compound & space group & system & method & remark & result \\
\hline
PbBi₂O₄ & P2₁, monoclinic & - & optB86b-vdW & - & magnetic moment 0.0 μB/atom \\
Ni4Be3Al & P4/mmm & - & r²SCAN+rVV10 & - & density 6.33 g/cm³; cohesive energy 4.85 eV/atom; states at Fermi level 0.314 per eV per atom \\
LiLa4AuO8 & Cmmm & - & r2SCAN & - & distance to the next valence band 0.11 eV \\
SrCaMg₂ & P4/mmm, tetragonal & - & r2SCAN & - & quadrupole coupling size (Ca) 0.558 MHz; highest NQR line (Ca) 0.120 MHz; field gradient Vzz (Mg) -0.08 ×10²¹ V/m²; field gradient's asymmetry (Mg) 0.03; quadrupole coupling size (Mg) 0.388 MHz; highest NQR line (Mg) 0.116 MHz \\
IrTeSe2 & P1 & - & HSE06 & - & calculated band gap 0.4 eV \\
Mg₃Cu₂In & P4/mmm, tetragonal & -0.75% (001) biaxial strain & PET-MAD-S 1.6 (machine-learned potential) & without LO-TO splitting & highest zone-center phonon 279 cm-1 \\
RhPt2Cu & P4/mmm & - & r2SCAN & - & plasma frequency 6.37 eV; rms Fermi velocity 5.49 ×10⁵ m/s; resistivity times mean free path 7.09 ×10⁻¹⁶ Ω m²; lowest plasma frequency 6.22 eV; highest plasma frequency 6.44 eV; resistivity times mean free path along best axis 7.03 ×10⁻¹⁶ Ω m² \\
aluminum hafnium oxide glass (Al₀.₇₂Hf₀.₂₈O₁.₆₄) & - & - & r2SCAN & a learned potential made the glass & static dielectric constant 11.413 \\